DFT results

Al₃Ni₂Ba (No. 63) / r2SCAN / cell volume: 432.0 Å³ / number of atoms in the cell: 24
wurtzite magnesium oxide / rigid-ion Morse (force field) / cell volume (Z = 2): 48.24 Å³
Mg₅S₄Te (No. 119) / PET-OMat-S (machine-learned potential) / cell volume: 501.8 Å³ / number of formula units Z: 2
titanium tetrachloride (No. 13) / PBE+D3(BJ) / cell volume: 246.0 Å³ / number of atoms in the cell: 10